Computed values

## La3ONS2 (#12)
HSE06 results
electronic contribution to the dielectric constant: 5.28
RI: 2.30
birefringence: 0.042
reflectance R (hν < E_g): 0.155
high-frequency polarizability α_∞: 22.7 Å³ per formula unit

## Ca2HfWO6 (#14)
HSE06 results
electronic contribution to the dielectric constant: 4.74
RI: 2.18
birefringence: 0.051
reflectance R (hν < E_g): 0.137
high-frequency polarizability α_∞: 16.4 Å³ per formula unit

## Ba4BiSbO (#107)
r²SCAN and r²SCAN+rVV10 results
electronic contribution to the dielectric constant: 8.36
ionic dielectric constant: 13.2
RI: 2.89
birefringence: 0.093
reflectance R (hν < E_g): 0.236
high-frequency polarizability α_∞: 43.5 Å³ per formula unit

## Sr2Ag2TeSeF2 (#99)
HSE06 results
electronic contribution to the dielectric constant: 5.21
RI: 2.28
birefringence: 0.265
reflectance R (hν < E_g): 0.153
high-frequency polarizability α_∞: 23.9 Å³ per formula unit

## Cd2TeSe (R3m)
r²SCAN and r²SCAN+rVV10 results
electronic contribution to the dielectric constant: 7.20
ionic dielectric constant: 3.30
RI: 2.68
birefringence: 0.002
reflectance R (hν < E_g): 0.209
high-frequency polarizability α_∞: 20.2 Å³ per formula unit

## Aurivillius-phase Bi2W2O9 (#60)
HSE06 results
electronic contribution to the dielectric constant: 5.23
RI: 2.29
birefringence: 0.103
reflectance R (hν < E_g): 0.153
high-frequency polarizability α_∞: 24.7 Å³ per formula unit

## CuZnNiF6 (#102)
r²SCAN+U and HSE06 results
electronic contribution to the dielectric constant: 2.44
ionic dielectric constant: 3.68
RI: 1.56
birefringence: 0.013
reflectance R (hν < E_g): 0.048
high-frequency polarizability α_∞: 7.82 Å³ per formula unit

## α-samarium(III) sulfide
HSE06 results
electronic contribution to the dielectric constant: 6.85
RI: 2.62
birefringence: 0.036
reflectance R (hν < E_g): 0.200
high-frequency polarizability α_∞: 18.1 Å³ per formula unit

## SrBi2O4 (I41)
HSE06 results
electronic contribution to the dielectric constant: 4.33
RI: 2.08
birefringence: 0.004
reflectance R (hν < E_g): 0.123
high-frequency polarizability α_∞: 16.5 Å³ per formula unit

## CaGeSe2 (#6)
r²SCAN and r²SCAN+rVV10 results
electronic contribution to the dielectric constant: 10.8
ionic dielectric constant: 19.5
RI: 3.28
birefringence: 0.657
reflectance R (hν < E_g): 0.284
high-frequency polarizability α_∞: 18.3 Å³ per formula unit

## rubidium fluorosulfite (RbSO2F) (#11)
HSE06 results
electronic contribution to the dielectric constant: 2.16
RI: 1.47
birefringence: 0.075
reflectance R (hν < E_g): 0.036
high-frequency polarizability α_∞: 6.37 Å³ per formula unit

## silver(II) triflate (AgC2S2O6F6) (#2)
HSE06 results
electronic contribution to the dielectric constant: 2.60
RI: 1.61
birefringence: 0.279
reflectance R (hν < E_g): 0.055
high-frequency polarizability α_∞: 18.5 Å³ per formula unit